Calculated properties

r2SCAN run on Ba₂CuTeO₆ (space group P-1, No. 2) finished: net magnetization = 0.00 μB/atom
r2SCAN run on Ca₃Sc₂Si₃O₁₂ (space group Ia-3d, No. 230) finished: EFG Vzz (Ca) = -3.40 ×10²¹ V/m², η of the EFG at Ca = 0.37, magnitude of the Ca quadrupole coupling constant = 3.35 MHz, position of the highest-frequency peak in the calcium NQR spectrum = 0.709 MHz, EFG Vzz (Sc) = 2.07 ×10²¹ V/m², η of the EFG at Sc = 0.00
PBEsol run on ScFeB₂O₆ (space group R-3, No. 148) (remark: not the ground state) finished: lowest Γ-point phonon frequency excluding acoustic modes (imaginary reported as negative) = 185.7 cm⁻¹
r2SCAN+rVV10 run on Tl₂BaTcI₈ (space group P-1, No. 2) finished: Tl 6s orbital occupancy per atom = 2.0, occupied Tl 6s band center relative to the valence band maximum = -4.05 eV, Tl 6p orbital occupancy per atom = 1.0, Ba 5p orbital occupancy per atom = 6.0, occupied Ba 5p band center relative to the valence band maximum = -13.08 eV, Tc 4d orbital occupancy per atom = 5.6
r2SCAN run on IrCuAl2 (space group P-6m2) finished: mean atomic volume = 13.8 Å^3/atom
r2SCAN+rVV10 run on Ge₂SiAs₃ (space group C2/m, No. 12) finished: energy above the convex hull = 7 meV/atom, cohesive energy per atom = 3.75 eV/atom, volumetric mass density = 4.71 g/cm3
r2SCAN run on FeNbO₄ (space group C2/m, No. 12) finished: maximum on-site magnetic moment = 3.81 μB, μ_0M_s = 0.00 T, energetic preference for ferromagnetism over the lowest-lying alternative ordering = -127 meV per magnetic atom
r2SCAN+rVV10 with HSE06 band edges run on Cm AlGa3N4(010) [wurtzite (11-20)] on R3m BaTiO3(11-20) finished: valence band discontinuity ΔEv (positive if higher in AlGa₃N₄) = 1.40 eV, conduction band discontinuity ΔEc (positive if higher in AlGa₃N₄) = 1.46 eV
r2SCAN run on Sc₆NiRh₂ (space group Fmmm, No. 69) finished: plasma frequency ωp = 3.24 eV, RMS Fermi velocity = 3.31 ×10⁵ m/s, resistivity–mean free path product (ρλ) = 17.8 ×10⁻¹⁶ Ω m², ħω_p,min = 2.73 eV, largest principal plasma frequency = 3.48 eV, product of bulk resistivity and mean free path (ρ0λ) along the optimal axis = 16.5 ×10⁻¹⁶ Ω m²
r2SCAN run on Ca₂NiCuSn₄ (space group Amm2, No. 38) finished: Ni 3d orbital occupancy per atom = 9.0, nickel 3d band centre (filled states only, Fermi level at zero) = -1.80 eV, Cu 3d orbital occupancy per atom = 9.8, copper 3d band centre (filled states only, Fermi level at zero) = -3.41 eV, Sn 5s orbital occupancy per atom = 1.5, tin 5s band centre (filled states only, Fermi level at zero) = -7.60 eV
r2SCAN+rVV10 run on As₄Se₄(021) (space group P2₁/c, No. 14) finished: γ_surf = 0.18 J/m2
HSE06 run on Ti₂V₃Fe (space group R-3m, No. 166) finished: lowest Γ-point phonon frequency excluding acoustic modes (imaginary reported as negative) = 157.0 cm⁻¹
r2SCAN+rVV10 run on Ba₂ZnSbN (space group P2₁/m, No. 11) finished: rms atomic displacement of barium per Cartesian direction at 0 K = 0.040 Å, rms atomic displacement of zinc per Cartesian direction at 0 K = 0.046 Å, rms atomic displacement of antimony per Cartesian direction at 0 K = 0.040 Å, rms atomic displacement of nitrogen per Cartesian direction at 0 K = 0.070 Å
LDA run on TiV₂Mn(100) (space group Immm, No. 71), 8.8 Å thick film finished: net magnetization = 0.32 μB/atom
r2SCAN+SOC run on Ti₅Mo₄ (space group P-3m1, No. 164), under biaxial strain of -2.4% in the (10-10) plane finished: density of states N(E) averaged over approximately EF ± 0.2 eV = 1.079 states/eV per atom
r2SCAN run on double perovskite Sr₂NdBiO₆, temp. 300 K finished: κ_lat (a axis) = 2.5 W/m-K, κL,b = 2.4 W/m-K, LTC along the c-axis = 2.4 W/m-K
r2SCAN+rVV10 run on NiB(010) [Cmcm]/CdS(100) [F-43m] junction finished: smallest cross-interface atomic separation = 1.89 Å, interfacial dipole shift = -1.09 eV
r2SCAN + SOC run on elpasolite Cs₂KYF₆, holes (remark: The holes are so heavy that they may hop rather than move in bands, which the calculation assumes) finished: maximum power factor divided by relaxation time at 300 K = 13 ×10¹⁰ W/(m K² s), maximum power factor divided by relaxation time at 600 K = 13 ×10¹⁰ W/(m K² s), maximum power factor divided by relaxation time at 900 K = 11 ×10¹⁰ W/(m K² s)
r2SCAN run on MgSiTeO6 (space group P-31c), at 300 K finished: cutoff frequency for 50% of the phonon heat transport in 100 nm grains = 126 cm⁻¹, cutoff frequency for 90% of the phonon heat transport in 100 nm grains = 297 cm⁻¹
r2SCAN run on InAlF₆ (space group R-3, No. 148), temp. 600 K finished: κ_lat (a axis) = 2.8 W/m-K, κL,b = 2.8 W/m-K, LTC along the c-axis = 3.8 W/m-K
r2SCAN+rVV10 run on C₆H₄O₂NCl (space group P-1, No. 2) finished: average Bader charge of C = 0.49 e, average Bader charge of H = 0.26 e, average Bader charge of O = -1.24 e, average Bader charge of N = -1.29 e, average Bader charge of Cl = -0.23 e
HISS run on Pb4MnSe2Te3 (space group I4mm) (remark: not the ground state) finished: largest on-site spin moment = 4.700 μB
r2SCAN run on Y2MgZn7 (space group P-4m2) finished: ΔEf = -0.33 eV/atom
r2SCAN run on ScTiNiCu (space group F-43m) finished: color coordinate L* = 67, a* value = 13, b* = -4, C* (CIELAB color) = 13